r2SCAN gives SmAuPb (space group P6_3/mmc) a states at the Fermi level of 0.41 per eV per atom.

PBEsol+DMFT predicts that Y2ZnNi3 (space group R-3m) has a largest lasting moment of a d shell in the paramagnet of 0.038 μB, a largest instantaneous moment of a d shell of 1.008 μB and a mass enhancement of the quasiparticles of 1.171.